First-principles data

Formula  Space group  Functional  Remark  Result
strontium manganese molybdenum oxide (Sr₂MnMoO₆)  #1  r2SCAN+U shifted to the HSE06 gap  -  refractive index at 589 nm at 53° to the c axis 1.84; index of refraction at 589 nm along a principal axis tilted 50° from b 1.90; RI at 589 nm (vibration direction 36° from a) 2.47
ordered InAs₀.₅Sb₀.₅  #160  r2SCAN  without LO-TO splitting  highest phonon wavenumber at q = 0 (without LO–TO splitting) 210 1/cm